{"formula": "Ru2MnSn", "sg": "Fm-3m", "xc": "r2SCAN", "elastic constant (C11) [GPa]": 315, "elastic constant (C12) [GPa]": 149, "elastic constant (C44) [GPa]": 130}
{"formula": "Nd3Sb5O12", "sg": "I-43m", "xc": "r2SCAN", "elastic constant (C11) [GPa]": 127, "elastic constant (C12) [GPa]": 32.0, "elastic constant (C44) [GPa]": 39.1}
{"formula": "Ba2Cd2Sb3", "sg": "C2/m", "xc": "r2SCAN+rVV10", "elastic constant (C46) [GPa]": -2.4}
{"formula": "Sr2CuO2Br2", "sg": "I4/mmm", "xc": "r2SCAN+rVV10", "elastic constant (C11) [GPa]": 140, "elastic constant (C12) [GPa]": 60.4, "elastic constant (C13) [GPa]": 26.3, "elastic constant (C33) [GPa]": 30.3, "elastic constant (C44) [GPa]": 28.1, "elastic constant (C66) [GPa]": 66.6}
{"formula": "Y6CSe5", "sg": "C2/m", "xc": "r2SCAN", "elastic constant (C11) [GPa]": 146, "elastic constant (C12) [GPa]": 46.4, "elastic constant (C13) [GPa]": 58.3, "elastic constant (C22) [GPa]": 142, "elastic constant (C23) [GPa]": 56.6, "elastic constant (C33) [GPa]": 132}
{"formula": "CaLa6Te8", "sg": "Fm-3m", "xc": "r2SCAN+rVV10", "elastic constant (C11) [GPa]": 130, "elastic constant (C12) [GPa]": 12.3, "elastic constant (C44) [GPa]": 14.1}
{"formula": "MnThSe3", "sg": "Cmcm", "xc": "r2SCAN", "elastic constant (C11) [GPa]": 138, "elastic constant (C12) [GPa]": 40.6, "elastic constant (C13) [GPa]": 56.8, "elastic constant (C22) [GPa]": 84.9, "elastic constant (C23) [GPa]": 53.3, "elastic constant (C33) [GPa]": 140}
{"formula": "PdSnSe4", "sg": "C2/m", "xc": "r2SCAN+rVV10", "elastic constant (C11) [GPa]": 45.6, "elastic constant (C12) [GPa]": 23.4, "elastic constant (C13) [GPa]": 21.0, "elastic constant (C22) [GPa]": 126, "elastic constant (C23) [GPa]": 37.8, "elastic constant (C33) [GPa]": 123}
{"formula": "BaLaAgTeS2", "sg": "Cmcm", "xc": "r2SCAN+rVV10", "remark": "elastically unstable", "elastic constant (C44) [GPa]": -17.3, "elastic constant (C55) [GPa]": 22.3, "elastic constant (C66) [GPa]": 31.1}
{"formula": "CaMg3SiN4", "sg": "I4_1/a", "xc": "r2SCAN", "elastic constant (C16) [GPa]": -0.6}
{"formula": "Ca3RuN3", "sg": "Cmcm", "xc": "r2SCAN", "elastic constant (C11) [GPa]": 192, "elastic constant (C12) [GPa]": 63.7, "elastic constant (C13) [GPa]": 46.9, "elastic constant (C22) [GPa]": 159, "elastic constant (C23) [GPa]": 39.6, "elastic constant (C33) [GPa]": 212}
{"formula": "UFeB4", "sg": "Pbam", "xc": "r2SCAN", "elastic constant (C44) [GPa]": 177, "elastic constant (C55) [GPa]": 188, "elastic constant (C66) [GPa]": 238}